{"compound": "Rb4Ac3PuO8", "space_group": "R-3m", "method": "r2SCAN+U", "mean Bader charge (Rb) [e]": 0.80, "mean Bader charge (Ac) [e]": 2.16, "mean Bader charge (Pu) [e]": 2.03, "mean Bader charge (O) [e]": -1.47}
{"compound": "Y2InN", "space_group": "Cmcm", "method": "r²SCAN", "mean Bader charge (Y) [e]": 1.55, "mean Bader charge (In) [e]": -1.05, "mean Bader charge (N) [e]": -2.05}
{"compound": "Zn4P6N12S", "space_group": "I-43m", "method": "r²SCAN", "mean Bader charge (Zn) [e]": 1.20, "mean Bader charge (P) [e]": 3.65, "mean Bader charge (N) [e]": -2.14, "mean Bader charge (S) [e]": -0.97}
{"compound": "WCr3", "space_group": "Fm-3m", "method": "r²SCAN", "mean Bader charge (W) [e]": -0.72, "mean Bader charge (Cr) [e]": 0.24}
{"compound": "Y2PdIn", "space_group": "P4/mmm", "method": "r²SCAN", "mean Bader charge (Y) [e]": 1.56, "mean Bader charge (Pd) [e]": -1.78, "mean Bader charge (In) [e]": -1.34}
{"compound": "CaCo2CP", "space_group": "Cmcm", "method": "r²SCAN", "mean Bader charge (Ca) [e]": 1.38, "mean Bader charge (Co) [e]": 0.20, "mean Bader charge (C) [e]": -1.03, "mean Bader charge (P) [e]": -0.76}
{"compound": "Ag5Se2F2", "space_group": "C2/m", "method": "r²SCAN", "mean Bader charge (Ag) [e]": 0.47, "mean Bader charge (Se) [e]": -0.42, "mean Bader charge (F) [e]": -0.76}
{"compound": "LaMnNi4", "space_group": "Cmmm", "method": "r²SCAN", "mean Bader charge (La) [e]": 1.40, "mean Bader charge (Mn) [e]": 0.41, "mean Bader charge (Ni) [e]": -0.45}
{"compound": "garnet-type Mn3Cr2Ge3O12", "method": "r2SCAN+U", "mean Bader charge (Mn) [e]": 1.58, "mean Bader charge (Cr) [e]": 1.93, "mean Bader charge (Ge) [e]": 2.43, "mean Bader charge (O) [e]": -1.32}
{"compound": "Sr3Ag2O5", "space_group": "Immm", "method": "r²SCAN", "mean Bader charge (Ag) [e]": 0.77, "mean Bader charge (Sr) [e]": 1.58, "mean Bader charge (O) [e]": -1.26}
{"compound": "Y3Cu4Sn4", "space_group": "Immm", "method": "r²SCAN", "mean Bader charge (Y) [e]": 1.63, "mean Bader charge (Cu) [e]": -0.38, "mean Bader charge (Sn) [e]": -0.85}
{"compound": "Pr2O2Se", "space_group": "P-3m1", "method": "r²SCAN", "mean Bader charge (Pr) [e]": 2.09, "mean Bader charge (O) [e]": -1.42, "mean Bader charge (Se) [e]": -1.36}
{"compound": "La2ScRh4Sn3", "space_group": "P-4m2", "method": "r²SCAN", "mean Bader charge (La) [e]": 1.56, "mean Bader charge (Sc) [e]": 1.47, "mean Bader charge (Rh) [e]": -1.16, "mean Bader charge (Sn) [e]": 0.02}
{"compound": "Y3Mg2RhPt2Zn", "space_group": "Amm2", "method": "r²SCAN", "mean Bader charge (Y) [e]": 1.68, "mean Bader charge (Mg) [e]": 1.42, "mean Bader charge (Rh) [e]": -2.65, "mean Bader charge (Pt) [e]": -2.50, "mean Bader charge (Zn) [e]": -0.22}
{"compound": "IrTe6I3", "space_group": "R-3c", "method": "r2SCAN+rVV10", "mean Bader charge (Ir) [e]": -0.32, "mean Bader charge (Te) [e]": 0.22, "mean Bader charge (I) [e]": -0.34}
{"compound": "La6Rh20P13", "space_group": "P-3", "method": "r²SCAN", "mean Bader charge (La) [e]": 1.57, "mean Bader charge (Rh) [e]": -0.25, "mean Bader charge (P) [e]": -0.34}
{"compound": "KSCN", "space_group": "Pbcm", "method": "r²SCAN", "mean Bader charge (K) [e]": 0.86, "mean Bader charge (C) [e]": 0.51, "mean Bader charge (N) [e]": -1.46, "mean Bader charge (S) [e]": 0.09}
{"compound": "melilite-type Ba2ZnGe2O7", "method": "r²SCAN", "mean Bader charge (Ba) [e]": 1.65, "mean Bader charge (Zn) [e]": 1.33, "mean Bader charge (Ge) [e]": 2.40, "mean Bader charge (O) [e]": -1.35}
{"compound": "Ag5PTe2Se4", "space_group": "Amm2", "method": "r2SCAN+rVV10", "mean Bader charge (Ag) [e]": 0.29, "mean Bader charge (P) [e]": 0.50, "mean Bader charge (Te) [e]": -0.19, "mean Bader charge (Se) [e]": -0.40}
{"compound": "LaY2Au", "space_group": "Pnma", "method": "r²SCAN", "mean Bader charge (La) [e]": 0.84, "mean Bader charge (Y) [e]": 0.88, "mean Bader charge (Au) [e]": -2.60}
{"compound": "CrMnRh6", "space_group": "P-6m2", "method": "r²SCAN", "mean Bader charge (Cr) [e]": 1.01, "mean Bader charge (Mn) [e]": 0.90, "mean Bader charge (Rh) [e]": -0.32}
{"compound": "MgGeSe3", "space_group": "P21/m", "method": "r2SCAN+rVV10", "mean Bader charge (Mg) [e]": 1.67, "mean Bader charge (Ge) [e]": 1.04, "mean Bader charge (Se) [e]": -0.90}
{"compound": "BaSr2In9", "space_group": "R-3m", "method": "r²SCAN", "mean Bader charge (Ba) [e]": 1.21, "mean Bader charge (Sr) [e]": 1.30, "mean Bader charge (In) [e]": -0.42}
{"compound": "TlYSiS4", "space_group": "P21/m", "method": "r2SCAN+rVV10", "mean Bader charge (Tl) [e]": 0.71, "mean Bader charge (Y) [e]": 2.05, "mean Bader charge (Si) [e]": 2.71, "mean Bader charge (S) [e]": -1.37}
{"compound": "Ti2Ir", "space_group": "Cmcm", "method": "r²SCAN", "mean Bader charge (Ti) [e]": 0.99, "mean Bader charge (Ir) [e]": -1.97}
{"compound": "TlRu(SO4)2", "space_group": "R-3", "method": "r²SCAN", "mean Bader charge (Tl) [e]": 0.89, "mean Bader charge (Ru) [e]": 1.73, "mean Bader charge (S) [e]": 4.05, "mean Bader charge (O) [e]": -1.34}
{"compound": "C10H24Cl3CuN", "space_group": "P-1", "method": "r2SCAN+rVV10", "mean Bader charge (N) [e]": -1.02, "mean Bader charge (H) [e]": 0.05, "mean Bader charge (Cu) [e]": 0.95, "mean Bader charge (C) [e]": 0.07, "mean Bader charge (Cl) [e]": -0.59}
{"compound": "Mn2PtN", "space_group": "Pmmn", "method": "r²SCAN", "mean Bader charge (Mn) [e]": 1.17, "mean Bader charge (Pt) [e]": -0.77, "mean Bader charge (N) [e]": -1.56}
{"compound": "Au2GeS3", "space_group": "Cmc21", "method": "r2SCAN+rVV10", "mean Bader charge (Au) [e]": 0.17, "mean Bader charge (Ge) [e]": 1.40, "mean Bader charge (S) [e]": -0.58}
{"compound": "LuNiO3", "space_group": "Imma", "method": "r2SCAN+U", "mean Bader charge (Lu) [e]": 2.22, "mean Bader charge (Ni) [e]": 1.44, "mean Bader charge (O) [e]": -1.22}
{"compound": "LaIrAs", "space_group": "I41md", "method": "r²SCAN", "mean Bader charge (La) [e]": 1.65, "mean Bader charge (Ir) [e]": -1.06, "mean Bader charge (As) [e]": -0.59}
{"compound": "In3TaO7", "space_group": "P-1", "method": "r²SCAN", "mean Bader charge (In) [e]": 2.00, "mean Bader charge (Ta) [e]": 3.05, "mean Bader charge (O) [e]": -1.29}